Simulation summary

BEEF-vdW predicts that orthorhombic Ca2MgCu2 in Immm has a formation enthalpy of -0.2 eV atom⁻¹.